Task: estimate the r2SCAN result for AuF3 in R-3c.
Answer: cell volume V (hexagonal axes) 413.0 Å³ and number of formula units Z 6

Task: estimate the rev-vdW-DF2 result for carbon tetrafluoride phase II.
Answer: cell volume V 268.6 Å³, number of atoms in the cell 20 and volume per atom 13.43 Å³

Q: What does MACE-MPA-0 (machine-learned potential) give for Sc2WMo in P4mm?
A: The cell volume V (4 atoms) is 76.81 Å³ and the volume per atom is 19.20 Å³.

Task: estimate the SCAN result for tantalum arsenide in P-6m2, no. 187.
Answer: cell volume V 34.01 Å³ and number of formula units Z 1

Task: estimate the PBEsol result for Cd2SeTe in Cm, no. 8.
Answer: cell volume V 249.2 Å³, number of formula units Z 2 and volume per atom 31.15 Å³

Task: estimate the r²SCAN+U result for LaMoO3 in R-3c.
Answer: cell volume V (hexagonal axes) 402.0 Å³ and number of atoms in the cell 30

Task: estimate the r2SCAN result for alpha-GeTe in R3m.
Answer: cell volume V (hexagonal axes) 167.5 Å³ and number of formula units Z 3

Q: What does r²SCAN+rVV10 give for K2NiF4-type strontium orthotitanate?
A: The cell volume V is 188.6 Å³ and the number of atoms in the cell is 14.

Task: estimate the PET-OMAD-S (machine-learned potential) result for Hg2Ca in C2/m, no. 12.
Answer: cell volume V 290.5 Å³, number of atoms in the cell 12 and volume per atom 24.21 Å³

Task: estimate the PET-OMAD-S (machine-learned potential) result for PbAuLa in P6_3mc, no. 186.
Answer: cell volume V (Z = 2) 158.6 Å³ and volume per atom 26.43 Å³

Q: What does r2SCAN give for Al5CuPtNi in P4mm, no. 99?
A: The cell volume V is 110.7 Å³, the number of formula units Z is 1 and the volume per atom is 13.84 Å³.

Q: What does r2SCAN give for perovskite EuLiH3?
A: The cell volume V (5 atoms) is 51.50 Å³.

Task: estimate the r2SCAN result for hexagonal cadmium sulfide.
Answer: cell volume V 101.6 Å³, number of formula units Z 2 and volume per atom 25.40 Å³

Q: What does PET-OMat-S+D3(BJ) (machine-learned potential) give for InYSc2N4 in Pmm2, no. 25?
A: The cell volume V (8 atoms) is 99.28 Å³.

Task: estimate the r²SCANh result for Pb2PtO4 in Pbam.
Answer: cell volume V (Z = 4) 461.4 Å³

Task: estimate the PBEsol result for MnFeCoSi in F-43m.
Answer: cell volume V 169.5 Å³ and number of atoms in the cell 16